Computed values

Q: What does r2SCAN give for SrPt2Si (P6222, #180)?
A: The permittivity at 633 nm (ε1) is 2.9 and the permittivity at 633 nm (ε2) is 10.

Q: What does r2SCAN give for Ce2NbReN6 (P21/c, #14)?
A: The permittivity at 633 nm (ε1) is 8.7 and the permittivity at 633 nm (ε2) is 14.

Task: estimate the r²SCAN+rVV10 result for Eu5Sn2As6 (Pbam, #55).
Answer: permittivity at 633 nm (ε1) 11 and permittivity at 633 nm (ε2) 7.9

Task: estimate the r2SCAN result for La2Cu3Ga (Fmmm, #69).
Answer: permittivity at 633 nm (ε1) -11 and permittivity at 633 nm (ε2) 9.2